GGA-PBEsol predicts that Ag₂AsBiSr₂ [P3m1] has a mean atomic volume of 26.6 Å³ per atom.

r²SCAN predicts that CuMg2AlSe4 [I-42m] has a mean atomic volume of 23.9 Å³ per atom.

r²SCAN predicts that ScY₂Zn [Imm2] has a mean atomic volume of 25.8 Å³ per atom.

r²SCAN+rVV10 predicts that AgAmBr6 [C2/m] has a mean atomic volume of 31.2 Å³ per atom.

r²SCAN+SOC predicts that CuMg₂Sc [P4mm] has a mean atomic volume of 19.6 Å³ per atom.

GGA-PBEsol gives F₆InTl [P3̄] a mean atomic volume of 15.3 Å³ per atom.

GGA-PBEsol predicts that Cu₄S₄Zr [I4̄2m] has a mean atomic volume of 17.8 Å³ per atom.

r²SCAN gives Al₃Hf₄Ti [Fmmm] (+4.5% (001) biaxial strain) a mean atomic volume of 19.8 Å³ per atom.

r²SCAN gives As₂Co₅ [P6₃cm] a mean atomic volume of 11.6 Å³ per atom.

r²SCAN predicts that Al₄Co₂CuNi [R3̄m] has a mean atomic volume of 11.8 Å³ per atom.

r²SCAN gives CoMn [Pm3̄m] a mean atomic volume of 11.5 Å³ per atom.

r²SCAN predicts that C₄Sc₃ [P4/mmm] has a mean atomic volume of 12.1 Å³ per atom.